First-principles data

[DFT (PBE)] AlO(OH) (I212121): unit-cell volume = 224.2 Å³, number of atoms in the cell = 16
[DFT (r2SCAN)] LiCaAl (Pnma, orthorhombic): unit cell volume = 275.0 Å³, number of atoms in the cell = 12
[r²SCAN-L] Sr2Au3Ge (R-3m, rhombohedral): cell volume V (hexagonal axes) = 417.5 Å³, number of atoms in the cell = 18
[vdW-DF3-opt2] KTa3S6 (P-62m, hexagonal): cell volume (Z = 1) = 231.5 Å³
[hybrid DFT (HSE06)] chalcopyrite AgGaSe2: unit cell volume (16 atoms) = 402.1 Å³
[HSE06+D3] hexagonal Ge2Sb2Te5: conventional cell volume (9 atoms) = 263.8 Å³
[r²SCAN+rVV10] BaAt2 (P-62m, hexagonal): volume of the unit cell (9 atoms) = 402.8 Å³
[PBEsol+D3(BJ)] Ag6AsPS6 (R3, rhombohedral) (remark: doubtful: it relaxed to a cell whose proportions differ from the given one's by over 8%): cell volume (hexagonal axes, Z = 3) = 766.0 Å³
[DFT (r2SCAN)] Ti3BC2 (R-3m, rhombohedral): volume of the conventional unit cell (hexagonal axes, 36 atoms) = 379.4 Å³
[DFT (r2SCAN)] CaAuInAl (Cmc21, orthorhombic): unit cell volume = 346.9 Å³, number of atoms in the cell = 16
[TPSS] zinc blende AlSb: unit cell volume (8 atoms) = 239.3 Å³
[PET-OMat-S+D3(BJ) (machine-learned potential)] half-Heusler TiCoAs (F-43m, cubic): unit-cell volume = 170.0 Å³, number of formula units Z = 4
[r²SCAN+rVV10] HgCd2F6 (P-3m1, trigonal): unit cell volume = 119.2 Å³, number of formula units Z = 1, volume per atom = 13.25 Å³
[WC] beta-quartz-type AlPO4: cell volume = 262.7 Å³, number of formula units Z = 3
[DFT (r2SCAN)] Na2ScRuO6 (I4/mmm, tetragonal): unit-cell volume (20 atoms) = 241.2 Å³
[DFT (r2SCAN)] Li4BaSrCaSi2N6 (P1, triclinic): conventional cell volume = 197.1 Å³, number of atoms in the cell = 15
[MACE-MPA-0 (machine-learned potential)] Ta3W3N4 (P4mm): unit cell volume (Z = 1) = 117.0 Å³
[DFT (r2SCAN)] Ni3Pd6Sb (P4/nmm, tetragonal): conventional cell volume = 285.2 Å³, number of formula units Z = 2
[hybrid DFT (HSE06)] Nb2IrPt5 (I4/mmm): volume of the unit cell = 245.6 Å³, number of atoms in the cell = 16, volume per atom = 15.35 Å³
[AM05] YNi2P2 (I4/mmm, tetragonal): unit cell volume (Z = 2) = 135.7 Å³
[r²SCAN+rVV10] Y3CdO (Pm-3m): conventional cell volume = 107.8 Å³, number of atoms in the cell = 5, volume per atom = 21.56 Å³
[optPBE-vdW] Ti6Al2C (P4/mmm, tetragonal): volume of the conventional unit cell (Z = 1) = 140.5 Å³
[r²SCAN+rVV10] ordered BiTe0.5Se2.5 (Pm, monoclinic): unit cell volume = 211.1 Å³, number of atoms in the cell = 8
[PET-OMat-S (machine-learned potential)] Cs2BaCl4 (I4/mmm, tetragonal): volume of the conventional unit cell = 644.9 Å³, number of formula units Z = 2